Simulation summary

r2SCAN gives AlPtPdBa (#160) a volume of the unit cell (hexagonal axes, 12 atoms) of 283.0 Å³.

PET-OMat (a learned potential that was trained on PBE), at its own relaxed structure and not DFT's predicts that rutile SnO2 (P42/mnm) has a volume of the unit cell of 75.78 Å³ and a number of atoms in the cell of 6.

r2SCAN gives In₂ScGaN₄ (#119) a volume of the unit cell of 186.5 Å³ and a number of atoms in the cell of 16.

PBEsol gives TiIrGe (P-62m) a volume of the unit cell (9 atoms) of 135.1 Å³.

r2SCAN gives Al₄PtY (#63) a volume of the unit cell of 439.9 Å³ and a number of atoms in the cell of 24.

r2SCAN+rVV10 predicts that Cs4CrP2Cl2 (C2/m) has a volume of the unit cell (Z = 4) of 1306 Å³.

BLYP predicts that Au₂B (#58) has a volume of the unit cell of 101.5 Å³, a number of formula units Z of 2 and a volume per atom of 16.92 Å³.

HSE06 gives TaGaO₄ (#109) a volume of the unit cell (24 atoms) of 260.2 Å³.

PBE+D3 predicts that Sn₂In (#3) has a volume of the unit cell (12 atoms) of 340.3 Å³ and a volume per atom of 28.36 Å³.

r2SCAN+D4 gives BOF (#31) a volume of the unit cell (6 atoms) of 52.32 Å³ and a volume per atom of 8.720 Å³.

HSE06 gives Sr₃In₃Ge₂NbO₁₄ (#150) a volume of the unit cell of 342.6 Å³ and a number of atoms in the cell of 23.

MACE-MPA-0+D3(BJ) (machine-learned potential) gives ordered Na₀.₇₅Li₀.₂₅C (#25) a volume of the unit cell of 127.2 Å³ and a number of atoms in the cell of 8.

PBE predicts that SrTl (Pm-3m) has a volume of the unit cell of 70.57 Å³ and a number of atoms in the cell of 2.

r2SCAN gives Al₄Cu₉Sr (#161) a volume of the unit cell (hexagonal axes, Z = 6) of 1216 Å³.

LDA predicts that BiAl₂AsTe₄ (#10) has a volume of the unit cell of 209.4 Å³ and a number of formula units Z of 1.

PET-OMat-S (machine-learned potential) gives ZrTiNb2Si4 (Pmm2) a volume of the unit cell (8 atoms) of 130.7 Å³.

PET-MAD-S 1.6 (machine-learned potential) gives Al₃Ga₃N₄As₂ (#25) a volume of the unit cell of 168.9 Å³, a number of formula units Z of 1 and a volume per atom of 14.08 Å³.

r2SCAN gives InMgF₅ (#15) a volume of the unit cell of 365.0 Å³ and a number of atoms in the cell of 28.

r2SCAN predicts that Al₂Pt₅Y (#139) has a volume of the unit cell of 252.6 Å³, a number of formula units Z of 2 and a volume per atom of 15.79 Å³.

PET-MAD-S 1.6+D3(BJ) (machine-learned potential) predicts that NaCuS (Cmcm) has a volume of the unit cell of 203.6 Å³ and a number of atoms in the cell of 12.

PBEsol predicts that La2Sn2O7 (Fd-3m) has a volume of the unit cell (Z = 8) of 1225 Å³.

r2SCAN gives Sn₂In₃Pd₃Cu₄ (#8) a volume of the unit cell of 450.3 Å³ and a number of atoms in the cell of 24.

PBEsol gives NbTiN₂ (#187) a volume of the unit cell of 40.38 Å³ and a number of atoms in the cell of 4.

PET-OMat-S (machine-learned potential) predicts that Cd4S3Se (Pmc21) has a volume of the unit cell of 432.9 Å³ and a number of atoms in the cell of 16.

PET-OMat-S+D3(BJ) (machine-learned potential) gives ZnCd₂Te₃ (#119) a volume of the unit cell of 389.1 Å³ and a number of formula units Z of 2.

r2SCAN predicts that Ti₂CdMgO₆ (#146) has a volume of the unit cell (hexagonal axes) of 329.1 Å³, a number of atoms in the cell of 30 and a volume per atom of 10.97 Å³.

HSE06+D3 predicts that InGe2Se (P-3m1) has a volume of the unit cell (8 atoms) of 202.2 Å³.

r2SCAN predicts that HgCd₄Te₃Se₂ (#44) has a volume of the unit cell of 654.0 Å³, a number of formula units Z of 2 and a volume per atom of 32.70 Å³.

r2SCAN+D3(BJ)-ATM predicts that SnMgO₂ (#74) has a volume of the unit cell (16 atoms) of 262.4 Å³.

rSCAN predicts that SnIn₃Ag₂ (#12) has a volume of the unit cell (Z = 2) of 273.3 Å³.

BLYP predicts that CaZn2P2 (P-3m1) has a volume of the unit cell of 102.2 Å³ and a number of atoms in the cell of 5.

r2SCAN predicts that TiMo2SiC2 (P63/mmc) has a volume of the unit cell (Z = 2) of 140.6 Å³.